First-principles data

At the PET-OMAD-S (machine-learned potential) level, B2 MgTl in Pm-3m shows a cell volume (2 atoms) of 47.06 Å³.